DFT results

compound  space group  system  method  remark  result  measured
BaAu2Te2  I41/amd  -  r2SCAN + SOC  -  intrinsic a-axis conductivity normalised by the relaxation time τ at 600 K 4e-05 ×10¹⁸ per Ω m s; intrinsic a-axis conductivity normalised by the relaxation time τ at 900 K 0.0040 ×10¹⁸ per Ω m s; c-axis electrical conductivity per relaxation time σ/τ of the undoped material at 600 K 5.7e-05 ×10¹⁸ per Ω m s; c-axis electrical conductivity per relaxation time σ/τ of the undoped material at 900 K 0.0055 ×10¹⁸ per Ω m s  -
monoclinic V2Se9  C2/c  -  r2SCAN+rVV10 shifted to the HSE06 gap  -  long-wavelength refractive index 3.01; electronic contribution to the dielectric constant 9.06; index of refraction at 589 nm 3.67; birefringence Δn at long wavelengths 0.535; optical birefringence at 589 nm 1.238; threshold energy for direct absorption of 1 per micrometer 1.81 eV  -
tetragonal ScNbGe  I4/mmm  -  r2SCAN  -  scandium electric field gradient (V_zz) -1.89 ×10²¹ V/m²; Sc quadrupolar asymmetry parameter η_Q 0.00; modulus of the scandium nuclear quadrupole coupling e²Qq/h 10.1 MHz; max. NQR freq. (Sc) 2.16 MHz; niobium electric field gradient (V_zz) 1.15 ×10²¹ V/m²; Nb quadrupolar asymmetry parameter η_Q 0.20  -
tetragonal Ti2VPtC  P4/mmm  -  r2SCAN  -  Ti 3d projected DOS at the Fermi level (states/eV per Ti atom) 0.58; V 3d projected DOS at the Fermi level (states/eV per V atom) 0.64; Pt 5d projected DOS at the Fermi level (states/eV per Pt atom) 0.25; C 2p projected DOS at the Fermi level (states/eV per C atom) 0.038  -
cubic Ca4SbTe3  Pm-3m  -  r2SCAN  -  density 4.25 g/cm^3; ΔE vs. competing phases 106 meV atom⁻¹; cohesive energy 3.82 eV/atom; total density of states (TDOS) at E_F 0.55 per eV per atom  -
stannite CZGSe  I-42m  N atom occupying a Se lattice site, in the growth that favours it most  r2SCAN with HSE06 band edges  further charges may be stable  defect formation energy of the 0 charge state for E_F at the valence band edge 2.77 eV; defect formation energy of the -1 charge state for E_F at the valence band edge 2.94 eV  -
monoclinic K2W3O9(TeO3)  P21/c  -  r2SCAN  -  average electron effective mass 2.60 m0  -
rhombohedral zirconium(IV) selenide  R-3m  -  vdW-DF2  -  Voigt–Reuss–Hill shear modulus 12.25 GPa; Young's modulus (Voigt–Reuss–Hill average) 31.93 GPa; second-order elastic constant C11 93.00 GPa; second-order elastic constant C12 20.32 GPa; second-order elastic constant C13 8.15 GPa  -
triclinic K2Os(OH)6  P-1  -  r2SCAN  -  energy above the ground-state hull 30 meV atom⁻¹; cohesive energy 3.97 eV/atom; density 4.10 g/cm^3; formation energy E_f calculated with spin–orbit coupling (SOC) -1.246 eV/atom  -
orthorhombic ScRe2CoB3  Cmcm  -  r2SCAN  -  total magnetic moment per atom 0.16 μ_B/atom  -
L10 VPt  -  -  r2SCAN  -  log-log slope of magnetic moment versus volume 4.72; bulk modulus 220 GPa  -
cubic HfTiMo2  Fm-3m  -  HSE06  doubtful: it includes the strain energy of another functional's geometry  heat of formation 0.13 eV/atom  -
cubic ScNi4Sn  F-43m  -  r2SCAN  -  Sc 3d projected DOS at the Fermi level (states/eV per Sc atom) 0.33; Ni 3d projected DOS at the Fermi level (states/eV per Ni atom) 0.66; Sn 5s projected DOS at the Fermi level (states/eV per Sn atom) 0.041; Sn 5p projected DOS at the Fermi level (states/eV per Sn atom) 0.54  -
tetragonal cadmium(II) oxide  P42/mnm  -  r2SCAN  -  effective mass of conduction electrons within the a–b plane 0.11 m0; effective electron mass in the c direction 0.060 m0  CdO (Fm-3m): electron mass 0.3 m_e
triclinic C22H36CuN6O12  P-1  -  r2SCAN+rVV10  -  energy above the ground-state hull 136 meV atom⁻¹; cohesive energy 4.62 eV/atom; density 1.67 g/cm^3  -
orthorhombic NaCaAsO4  Cmcm  (010) face  HSE06, as a correction to r2SCAN+rVV10  -  surface IP_HSE06 8.28 eV  -